crystal; symmetry; system; method; remark; near-E_F spin polarization [%]; total spin moment m_s of the cell [μ_B]
Ba3Fe2SnO9; P4/mmm; neutral Ba vacancy (site 1 of 2), 30-atom cell; PBEsol; doubtful; -5.43; 14.2